compound & space group & system & theory & lattice thermal cond. κ_latt ∥ c (T = 300 K, HSE06, Boltzmann eq.) [W/m·K] \\
\hline
LaGaTeO₆ & P312, No. 149 & temperature: 300 & HSE06 & 6.57 \\